| Compound | Symmetry | Functional | Result |
|---|---|---|---|
| HgNa2Cs3F9 | P-3m1, No. 164 | r2SCAN meta-GGA | atomic volume 18.2 Å^3/atom |
| CaSF | I4/mmm, No. 139 | r2SCAN meta-GGA | effective mass of holes in the a–b plane 0.99 m0; effective mass of holes in the c direction 26 m0 |